Task: estimate the r²SCAN+rVV10, harmonic result for BaMg2Bi2 (P-3m1).
Answer: highest r2SCAN phonon frequency 254 1/cm, largest-magnitude imaginary frequency in the r2SCAN phonon spectrum (shown as negative, 0 if none) 0 1/cm, frequency of the lowest-lying optic mode at the Brillouin-zone centre from r2SCAN with van der Waals interactions (negative when imaginary) 54 1/cm, CV(298 K) from r2SCAN harmonic phonons 120.0 J/(mol K), barium phonon band centre ωav (r2SCAN) 79 1/cm and 1D u_rms(Ba) at 298 K (r2SCAN+rVV10) 0.110 Å